First-principles data

We ran HSE on tetragonal barium molybdate (remark: the highest of several in any direction) and found that its Γ-point LO phonon wavenumber is 935 cm⁻¹.

When terbium orthophosphate (I41/amd, no. 141) is calculated with r2SCAN+rVV10 (remark: the highest of several in any direction), the Γ-point LO phonon wavenumber is 1188 cm⁻¹.